Calculated properties

Mn2PbGeO6 [P4mm, no. 99] was studied in PBE (remark: another spin order may be lower), where its net moment per formula unit equals 6.0 μB. Within r²SCAN, In3MgSc5 [P63/mcm, no. 193] is found to have a magnetic moment of 1.5 μB/formula unit.